- SiSe2 (I-42d): r2SCAN+rVV10 cell volume 306.7 Å³, number of atoms in the cell 12
- KZrO3 (C2/m): HSE06 hybrid DFT cell volume 289.1 Å³, number of atoms in the cell 20